Simulation summary

formula  space group  system  method  remark  result
CaZnGe2O6  R-3  -  hybrid DFT (HSE06)  -  theoretical density 4.656 g/cm3; mean nearest-neighbor separation 1.937 angstrom; a-axis length 5.028 angstrom; c-axis length 16.94 angstrom; average nearest-neighbor distance at the 6-coordinate Ca site 2.379 angstrom
TiTaIr2  P4/mmm, No. 123  -  DFT (r2SCAN)  -  distance between the nearest titanium and iridium atoms 2.63 angstrom; distance between the nearest tantalum and iridium atoms 2.85 angstrom
Bi2Si2O7  C2/m, No. 12  Al_{Si} center, in the growth limit that most favours this defect  r2SCAN with HSE06 band edges  further charges may be stable  formation energy for EF in the middle of the band gap -0.04 eV
tetragonal double perovskite Sr2GaSbO6  -  H_{i} center  hybrid DFT (HSE06)  -  ε(0/+) − Ev 3.22 eV; Ec − ε(0/+) 0.01 eV